We ran DFT-r2SCAN on SrCoSn2Ge in I4mm, no. 107 and found that its cell volume is 223.9 Å³ and its number of formula units Z is 2. When WAlS4 in Cmmm is calculated with r2SCAN+rVV10, the cell volume is 225.2 Å³ and the number of atoms in the cell is 12. When RbCu3Se2 in P-3m1, no. 164 is calculated with DFT-HSE06, the cell volume V is 173.9 Å³ and the number of formula units Z is 1. When CsMgBr3 (cesium magnesium bromide) in P6_3/mmc, no. 194 is calculated with PET-OMat-S (machine-learned potential), the volume of the conventional unit cell is 351.2 Å³ and the number of formula units Z is 2.